DFT results

| Crystal | Symmetry | Theory | Theoretical energy band gap [eV] | experimental value |
|---|---|---|---|---|
| zincblende cadmium telluride | F-43m, cubic | HSE | 1.55 | band gap 1.5 eV (bulk) |